tetragonal Ba₄YCuW₂O₁₂ (P4/mmm) by r2SCAN -> bulk modulus B0 130 GPa
tetragonal Pt₃In (I4/mmm) by HSE12s -> bulk modulus B0 213 GPa
tetragonal Sr₅Pd₄S (P4̄m2) by r2SCAN -> bulk modulus B0 43 GPa
La2IrGa2 (C2/m) by r2SCAN -> bulk modulus B0 68 GPa
PbBi2O6 (P-31m) by r2SCAN -> bulk modulus B0 87 GPa
orthorhombic Y₂HfNiCu₂Al₃ (Amm2) by r2SCAN -> bulk modulus B0 103 GPa
monoclinic Ca₅ZnO₆ (C2/m) by r2SCAN -> bulk modulus B0 124 GPa
rhombohedral ordered ScTe₀.₅Se₀.₅ (R3̄m) by r2SCAN -> bulk modulus B0 76 GPa
tetragonal HfPd₂Au (P4/mmm) by PBEsol -> bulk modulus B0 183 GPa
tetragonal KMnTe₂ (I4̄m2) by r²SCAN+rVV10 -> bulk modulus B0 26 GPa
triclinic BaAgPdF₆ (P1) by r2SCAN -> bulk modulus B0 59 GPa
tetragonal Mn₃Al₅ (I4/mmm) by r2SCAN -> bulk modulus B0 98 GPa